Task: estimate the PBEsol+DMFT at 600 K with a fixed double counting, paramagnetic result for Co3 Pd9 Ti4 (P-3m1, trigonal) (double counting: fixed, bands: pbesol, kelvin: 600).
Answer: DMFT spectral gap in the paramagnetic state 0.0 eV, DMFT mass renormalization 1.88, electronic specific heat coefficient γ per formula unit from dynamical mean-field theory 72.3 mJ/(mol K²), largest screened local moment along one axis from paramagnetic DMFT 0.70 Bohr magnetons and largest instantaneous local magnetic moment along one axis from DMFT 1.62 Bohr magnetons

Task: estimate the PBEsol+DMFT at 600 K with a fixed double counting, paramagnetic result for C3 Ga1 Nb4 (P63/mmc, hexagonal).
Answer: DMFT spectral gap in the paramagnetic state 0.0 eV, DMFT mass renormalization 1.07, electronic specific heat coefficient γ per formula unit from dynamical mean-field theory 6.3 mJ/(mol K²), largest instantaneous local magnetic moment along one axis from DMFT 1.69 Bohr magnetons and largest screened local moment along one axis from paramagnetic DMFT 0.00 Bohr magnetons

Q: What does PBEsol+DMFT at 600 K with a fixed double counting, paramagnetic give for Fe4 Hf1 Mn1 (F-43m, cubic)?
A: The DMFT spectral gap in the paramagnetic state is 0.0 eV, the largest instantaneous local magnetic moment along one axis from DMFT is 3.73 Bohr magnetons and the long-time μ_loc (DMFT) is 3.57 Bohr magnetons.

Q: What does PBEsol+DMFT at 600 K with a fixed double counting, paramagnetic give for B1 Ga1 Mn1 (Cmcm, orthorhombic) (double counting: fixed, bands: pbesol, kelvin: 600)?
A: The DMFT spectral gap in the paramagnetic state is 0.0 eV, the DMFT mass renormalization is 4.00, the electronic specific heat coefficient γ per formula unit from dynamical mean-field theory is 39.3 mJ/(mol K²), the largest screened local moment along one axis from paramagnetic DMFT is 1.50 Bohr magnetons and the largest instantaneous local magnetic moment along one axis from DMFT is 2.45 Bohr magnetons.

Q: What does PBEsol+DMFT at 600 K with a fixed double counting, paramagnetic give for Mn2VGa (Fm-3m)?
A: The DMFT spectral gap in the paramagnetic state is 0.0 eV, the DMFT mass renormalization is 3.26, the electronic specific heat coefficient γ per formula unit from dynamical mean-field theory is 44.9 mJ/(mol K²), the largest instantaneous local magnetic moment along one axis from DMFT is 2.61 Bohr magnetons and the long-time μ_loc (DMFT) is 1.69 Bohr magnetons.

Q: What does PBEsol+DMFT at 600 K, paramagnetic give for Nb7 O24 Sr9 (R-3, rhombohedral) (double counting: following, bands: pbesol, kelvin: 600)?
A: The DMFT spectral gap in the paramagnetic state is 0.0 eV, the DMFT mass renormalization is 1.40, the electronic specific heat coefficient γ per formula unit from dynamical mean-field theory is 33.6 mJ/(mol K²), the largest screened local moment along one axis from paramagnetic DMFT is 0.30 Bohr magnetons and the largest instantaneous local magnetic moment along one axis from DMFT is 1.49 Bohr magnetons.

Task: estimate the PBEsol+DMFT at 600 K, paramagnetic result for Ac1 Li2 O6 V2 (P4/mmm, tetragonal) (double counting: following, bands: pbesol, kelvin: 600).
Answer: DMFT spectral gap in the paramagnetic state 0.0 eV, DMFT mass renormalization 2.54, electronic specific heat coefficient γ per formula unit from dynamical mean-field theory 31.7 mJ/(mol K²), largest screened local moment along one axis from paramagnetic DMFT 0.99 Bohr magnetons and largest instantaneous local magnetic moment along one axis from DMFT 1.77 Bohr magnetons

Task: estimate the r2SCAN+DMFT at 600 K with a fixed double counting, paramagnetic result for Ca2 Fe3 Ge4 Ru1 (P1, triclinic) (double counting: fixed, bands: r2scan, kelvin: 600).
Answer: DMFT spectral gap in the paramagnetic state 0.0 eV, largest screened local moment along one axis from paramagnetic DMFT 1.50 Bohr magnetons and largest instantaneous local magnetic moment along one axis from DMFT 2.19 Bohr magnetons